r²SCAN gives PdSbO4 (I4_1md) a total spin moment per formula unit of 1.00 μB.
r²SCAN gives RuMgLaSrO6 (P2_1/m) a total spin moment per formula unit of 0.00 μB.
r²SCAN gives OsHg2F8 (P-1) a total spin moment per formula unit of 0.00 μB.
DFT-LDA gives Ca4Ni3C3N2 (C2/m) a total spin moment per formula unit of 0.00 μB.
PBEsol+SOC gives zircon-type VGdO4 (remark: other calculations of this phase find no net moment) a total spin moment per formula unit of 6.95 μB.
TM predicts that CoCuMn2Se4 (P-42m) (remark: doubtful; another spin order may be lower) has a total spin moment per formula unit of 6.0 μB.
r2SCAN+D4 predicts that PF3 (P2_13) has a total spin moment per formula unit of 0.00 μB.
r²SCAN gives NaMoCl6 (R-3) (remark: another spin order may be lower) a total spin moment per formula unit of 1.00 μB.